DFT results

Crystal	Space group	Functional	Tc using a Morel–Anderson pseudopotential μ* of 0.10 [K]	Tc using a Morel–Anderson pseudopotential μ* of 0.16 [K]
Rh₂YB₂C	I4/mmm	r2SCAN	0.83	0.12
MoP	I4₁md	r2SCAN	5.1	1.9
Sn₂Hf	P6₂22	r2SCAN	0.26	0.00
Ag3BiSe4	I-42m	PBEsol+SOC	1.2	0.54
Al	Fm-3m	r2SCAN	0.86	0.00
CoYC₂	Amm2	r2SCAN	0.00	0.00
YbIrIn5	P4/mmm	r2SCAN	0.00	0.00
tetradymite-type Hf₂PTe₂	-	r2SCAN	0.41	0.00
Pt5SnP	P4/mmm	PBEsol+SOC	0.59	0.13
SnAgY	P6₃mc	PBEsol+SOC	0.00	0.00
SrNiGe2	Cmcm	r2SCAN	1.4	0.34
CsCl-type OsZr	-	r2SCAN	0.00	0.00
B2 AlNi	Pm3̄m	r2SCAN	0.00	0.00
rammelsbergite (NiAs₂)	-	r2SCAN	0.00	0.00
Mo₄Ti	R3̄m	r2SCAN	0.00	0.00
NbPdSi	Pnma	r2SCAN	3.4	1.3